DFT results

[r2SCAN+D3(BJ)] NaCl-type cesium bromide: unit-cell volume (8 atoms) = 382.6 Å³, volume per atom = 47.82 Å³
[SevenNet-0 (machine-learned potential)] Lu2ScAlO6 (space group I4/m): unit-cell volume = 221.6 Å³, number of atoms in the cell = 20
[MACE-MPA-0 (machine-learned potential)] ordered Sn0.5Si0.25Ge0.25Se2 (space group P-1, No. 2): unit-cell volume (12 atoms) = 312.9 Å³
[PBEsol] Ir3RhAl4 (space group Im-3m): unit-cell volume (16 atoms) = 213.0 Å³, volume per atom = 13.31 Å³
[PET-MAD-S 1.6 (machine-learned potential)] InAlGaSb3 (indium aluminum gallium antimonide) (space group Cm, No. 8): unit-cell volume = 746.2 Å³, number of formula units Z = 4
[PET-OMAD-S (machine-learned potential)] MoReS2Te2 (space group Imm2, No. 44): unit-cell volume = 513.3 Å³, number of formula units Z = 4
[r2SCAN+rVV10] Pb3TiZr2O9 (space group Cmmm): unit-cell volume (Z = 2) = 407.5 Å³
[r²SCAN] Ga8As5Sb3 (space group R3m, No. 160): unit-cell volume (hexagonal axes) = 1201 Å³, number of formula units Z = 3, volume per atom = 25.01 Å³
[HSE06] MgB4 (space group Pnma): unit-cell volume (Z = 4) = 176.2 Å³
[PBEsol] NiWMoAl (space group F-43m): unit-cell volume = 225.3 Å³, number of formula units Z = 4, volume per atom = 14.08 Å³
[r²SCAN] indium sulfide (space group C2/c, No. 15): unit-cell volume (Z = 4) = 462.6 Å³
[r2SCAN+U] Mn2VCl6 (manganese vanadium chloride) (space group P-31m, No. 162): unit-cell volume = 196.6 Å³, number of formula units Z = 1
[MACE-MPA-0 (machine-learned potential)] anti-CdI2-type ditungsten carbide: unit-cell volume = 37.89 Å³, number of formula units Z = 1, volume per atom = 12.63 Å³
[PET-MAD-S 1.6 (machine-learned potential)] Ba8NBi4F (space group C2/m, No. 12): unit-cell volume (28 atoms) = 1077 Å³
[PBEsol] ordered Mg0.5Hg1.5La (space group P4/mmm, No. 123): unit-cell volume (6 atoms) = 150.4 Å³
[r2SCAN+rVV10] intermetallic ZrTiV3Pt (space group R3m, No. 160): unit-cell volume (hexagonal axes, Z = 3) = 282.1 Å³, volume per atom = 15.67 Å³
[r²SCAN] intermetallic CoCu2In3 (space group P-3m1, No. 164): unit-cell volume (6 atoms) = 95.26 Å³
[MACE-MPA-0 (machine-learned potential)] K2BiSbO6 (space group R3): unit-cell volume (hexagonal axes, Z = 3) = 505.8 Å³
[r2SCAN+U] CuNiF6 (copper nickel fluoride) (space group R-3, No. 148): unit-cell volume (hexagonal axes) = 269.5 Å³, number of atoms in the cell = 24
[PBE+D3(BJ)] Ca3PbI8 (space group P-3m1): unit-cell volume = 480.5 Å³, number of atoms in the cell = 12, volume per atom = 40.04 Å³